{"compound": "Ta0.8Sc0.2O1.67N0.42 on top of Si", "method": "r2SCAN with hybrid band edges", "remark": "a learned potential made the glass; this method failed its lab check", "conduction band lineup (Ta0.8Sc0.2O1.67N0.42 measured from Si) [eV]": 0.423, "valence band lineup (Si measured from Ta0.8Sc0.2O1.67N0.42) [eV]": 2.696}